DFT results

| crystal | symmetry | theory | spin splitting of the conduction band [meV] |
|---|---|---|---|
| Mo$_2$Te$_6$W | #156 | r2SCAN with spin–orbit coupling | 26 |